Simulation summary

Within mBEEF, PdPtSb (space group F4̄3m, No. 216) is found to have a formation energy of -0.4 eV per atom.

LiLaSTe (space group P3m1, No. 156) was studied in HSE, where its formation energy equals -1.8 eV per atom.

Cd₂GeSe₄ (space group Ama2, No. 40) was studied in GGA-PBEsol (remark: doubtful: it relaxed to a cell whose proportions differ from the given one's by over 8%), where its formation energy equals -0.3 eV per atom.

Within r2SCAN+rVV10, Tl₃Pr₂NdTe₆ (space group C2/m, No. 12) is found to have a formation energy of -1.3 eV per atom.

Within r²SCAN, Ba2Ag5Zn4 (space group C2/m) is found to have a formation energy of -0.2 eV per atom.

L12 Pd₃Au was studied in r²SCAN, where its formation energy equals -0.1 eV per atom.

Within r²SCAN, ordered Zr₀.₅Ti₂.₅Nb (space group Fmm2, No. 42) is found to have a formation energy of 0.1 eV per atom.

Within r²SCAN, Co₃Ni₂AgSb₆ (space group R3̄, No. 148) is found to have a formation energy of 0.0 eV per atom.

Within r²SCAN, CsYBe₂F₈ (space group R32, No. 155) is found to have a formation energy of -3.7 eV per atom.

sursassite (Mn₂Al₃Si₃O₁₁(OH)₃) was studied in HSE, where its formation energy equals -2.5 eV per atom.

Within r²SCAN, Cs₃Bi₂Cu₃S₆ (space group P2/c, No. 13) is found to have a formation energy of -0.7 eV per atom.

BaCu2S2 (space group I4/mmm) was studied in r²SCAN, where its formation energy equals -1.1 eV per atom.